First-principles data

[r2SCAN meta-GGA] Zn13Nb in C2/m: worst-axis ρ0λ = 42.3 ×10⁻¹⁶ Ω m²
[r2SCAN meta-GGA] Ag3SiF8 in C222: worst-axis ρ0λ = 921 ×10⁻¹⁶ Ω m², spin polarisation of the current = -100 %
[r2SCAN meta-GGA] Au5Mg4Sc in P4/mmm: worst-axis ρ0λ = 12.8 ×10⁻¹⁶ Ω m²
[r2SCAN meta-GGA] Mn4Ti3Ge4 in Immm: worst-axis ρ0λ = 43.7 ×10⁻¹⁶ Ω m², spin polarisation of the current = 13 %
[r2SCAN meta-GGA] Zn4Ca3Si4 in Immm: worst-axis ρ0λ = 129 ×10⁻¹⁶ Ω m²
[r2SCAN meta-GGA] Ag3Sc2Y in P4/mmm: worst-axis ρ0λ = 18.2 ×10⁻¹⁶ Ω m²
[r2SCAN meta-GGA] Al3BaSi in I4mm: worst-axis ρ0λ = 40.6 ×10⁻¹⁶ Ω m²
[r2SCAN meta-GGA] In2Ag2Mg5 in Cmce: worst-axis ρ0λ = 16.1 ×10⁻¹⁶ Ω m²
[r2SCAN meta-GGA] AgPtSc2 in P4/mmm: worst-axis ρ0λ = 10.1 ×10⁻¹⁶ Ω m²
[r2SCAN meta-GGA] In2Mg5Ca in Immm: worst-axis ρ0λ = 27.0 ×10⁻¹⁶ Ω m²
[r2SCAN meta-GGA] Hf3Se4 in C2/m: worst-axis ρ0λ = 71.7 ×10⁻¹⁶ Ω m²
[r2SCAN+rVV10] La8P3Se4S in R-3m: worst-axis ρ0λ = 27.4 ×10⁻¹⁶ Ω m²
[r2SCAN meta-GGA] AuMgO2 in Cmmm: worst-axis ρ0λ = 236 ×10⁻¹⁶ Ω m²
[r2SCAN meta-GGA] Mn4CuGaC2 in P-6m2: worst-axis ρ0λ = 113 ×10⁻¹⁶ Ω m²
[r2SCAN meta-GGA] Ca3MoN3 in P63/m: worst-axis ρ0λ = 85.7 ×10⁻¹⁶ Ω m², spin polarisation of the current = 64 %
[r2SCAN meta-GGA] AlCu2Ni6Ca3 in R-3m: worst-axis ρ0λ = 20.4 ×10⁻¹⁶ Ω m²
[r2SCAN meta-GGA] CuPd3Fe2 in P4/mmm: worst-axis ρ0λ = 11.3 ×10⁻¹⁶ Ω m², spin polarisation of the current = 43 %
[r2SCAN meta-GGA] Cu2Rh4Sr3 in C2/m: worst-axis ρ0λ = 159 ×10⁻¹⁶ Ω m²
[r2SCAN meta-GGA] PdYbGe in Imm2: worst-axis ρ0λ = 38.5 ×10⁻¹⁶ Ω m², spin polarisation of the current = 6 %
[r2SCAN meta-GGA] BaMg4Ge2Si in P4/mmm: worst-axis ρ0λ = 153 ×10⁻¹⁶ Ω m²
[r2SCAN meta-GGA] ZnAu2Hf in P4/mmm: worst-axis ρ0λ = 15.0 ×10⁻¹⁶ Ω m², spin polarisation of the current = 3 %
[r2SCAN meta-GGA] ZrHf6Sc in Amm2: worst-axis ρ0λ = 17.2 ×10⁻¹⁶ Ω m²
[r2SCAN meta-GGA] AgSr4N in P2_1/c: worst-axis ρ0λ = 48.1 ×10⁻¹⁶ Ω m²
[r2SCAN meta-GGA] ZrCuZn in P63/mmc: worst-axis ρ0λ = 24.3 ×10⁻¹⁶ Ω m²
[r2SCAN meta-GGA] AlMg2 in C2/m: worst-axis ρ0λ = 10.5 ×10⁻¹⁶ Ω m²
[r2SCAN meta-GGA] CuNi16La2 in R3m: worst-axis ρ0λ = 20.1 ×10⁻¹⁶ Ω m², spin polarisation of the current = 62 %
[r2SCAN meta-GGA] VTaS in P2_1/c: worst-axis ρ0λ = 19.7 ×10⁻¹⁶ Ω m²
[r2SCAN meta-GGA] AlZn3Au4Y2 in P-4m2: worst-axis ρ0λ = 45.8 ×10⁻¹⁶ Ω m²
[r2SCAN meta-GGA] La6Cu2Ag in Immm: worst-axis ρ0λ = 34.0 ×10⁻¹⁶ Ω m²
[r2SCAN+rVV10] Os2Ag5Cl12 in P-1: worst-axis ρ0λ = 299 ×10⁻¹⁶ Ω m²
[r2SCAN meta-GGA] RuY2La in Cmcm: worst-axis ρ0λ = 27.8 ×10⁻¹⁶ Ω m², spin polarisation of the current = 5 %
[r2SCAN meta-GGA] BaZnIn3 in I4mm: worst-axis ρ0λ = 24.7 ×10⁻¹⁶ Ω m²